Crystal; Space group; Theory; Remark; Result
Ga8PN7; #225; MACE-MPA-0 (machine-learned potential); -; "volume of the unit cell (64 atoms) 683.9 Å³; volume per atom 10.69 Å³"
CsLaTa2O7; #26; hybrid DFT (HSE06); -; "volume of the unit cell 347.4 Å³; number of formula units Z 2"
Ga3AlSbAs3; #25; GFN1-xTB (tight binding); -; "volume of the unit cell 196.1 Å³; number of formula units Z 1"
Ni4Cu3In3; #10; DFT (r2SCAN); -; "volume of the unit cell (10 atoms) 150.0 Å³; volume per atom 15.00 Å³"
In5GaAs4N2; #1; MACE-MPA-0 (machine-learned potential); -; "volume of the unit cell 277.4 Å³; number of formula units Z 1; volume per atom 23.11 Å³"
ZnCdHg8S4Se6; #21; DFT (PBEsol); doubtful: it relaxed to a cell whose proportions differ from the given one's by over 8%; volume of the unit cell (40 atoms) 1069 Å³
PbSn6GeS8; #6; r²SCAN+rVV10; -; "volume of the unit cell 390.6 Å³; number of atoms in the cell 16"
GeSi4; #141; DFT (r2SCAN); -; "volume of the unit cell 411.5 Å³; number of formula units Z 4"
TiMnCu4Al2; #123; DFT (r2SCAN); -; "volume of the unit cell 105.7 Å³; number of formula units Z 1"
full-Heusler Ru2TaAl; -; DFT (PBE); -; "volume of the unit cell 236.3 Å³; number of atoms in the cell 16"
BaSrCuGe; #160; HISS; -; "volume of the unit cell (hexagonal axes) 442.4 Å³; number of formula units Z 3"
gadolinium copper oxide (Gd2CuO4); #139; r²SCAN0; -; "volume of the unit cell 177.2 Å³; number of formula units Z 2"
HgZrSe2; #166; r²SCAN+rVV10; -; "volume of the unit cell (hexagonal axes) 322.3 Å³; number of formula units Z 3"
vacancy-ordered double perovskite potassium hexabromostannate(IV); #225; DFT (PBEsol); -; "volume of the unit cell 1164 Å³; number of atoms in the cell 36"
Zn2NiO4; #65; DFT (r2SCAN); -; "volume of the unit cell 140.6 Å³; number of formula units Z 2"
WMoO6; #99; DFT (r2SCAN); -; volume of the unit cell (8 atoms) 112.3 Å³
MnPtSe4; #12; r²SCAN+rVV10; -; "volume of the unit cell 254.4 Å³; number of formula units Z 2; volume per atom 21.20 Å³"
UMn2Sn2; #139; DFT (r2SCAN); "not the ground state; doubtful"; "volume of the unit cell (10 atoms) 226.9 Å³; volume per atom 22.69 Å³"
Ge5Si; #119; SOGGA; -; volume of the unit cell (Z = 2) 264.0 Å³
Li2GeS3; Cmc21; DFT (r2SCAN); -; "volume of the unit cell 505.2 Å³; number of atoms in the cell 24"
Ga7Sb5Se2I2; #44; r²SCAN+rVV10; -; "volume of the unit cell 961.0 Å³; number of atoms in the cell 32"
RbCuCdO2; P2/c; DFT (r2SCAN); -; "volume of the unit cell (10 atoms) 183.8 Å³; volume per atom 18.38 Å³"
AgAlO3; #51; DFT (r2SCAN); -; "volume of the unit cell 125.1 Å³; number of formula units Z 2; volume per atom 12.51 Å³"
KCuS4; #15; hybrid DFT (HSE06); -; "volume of the unit cell 600.5 Å³; number of formula units Z 4"
zinc telluride (ZnTe); #186; DFT (PBEsol); -; "volume of the unit cell 223.6 Å³; number of atoms in the cell 8"
Cu2O(SO4); Fddd; hybrid DFT (HSE06); -; "volume of the unit cell 718.7 Å³; number of formula units Z 8; volume per atom 11.23 Å³"
AlB3P4; #215; PET-OMat-S (machine-learned potential); -; volume of the unit cell (Z = 1) 111.9 Å³
Ag2ZnZrTe4; I-4; hybrid DFT (HSE06); -; volume of the unit cell (Z = 2) 521.7 Å³
In2Ga2S3Se; #160; SevenNet-0+D3(BJ) (machine-learned potential); -; "volume of the unit cell (hexagonal axes) 597.4 Å³; number of formula units Z 3; volume per atom 24.89 Å³"
ZrMoSi6; #123; r²SCAN+rVV10; -; "volume of the unit cell 116.5 Å³; number of formula units Z 1"
trilithium antimonide (Li3Sb); #225; DFT (r2SCAN); -; "volume of the unit cell (16 atoms) 278.7 Å³; volume per atom 17.42 Å³"
PtSe; #131; MACE-MPA-0 (machine-learned potential); -; volume of the unit cell (Z = 2) 88.95 Å³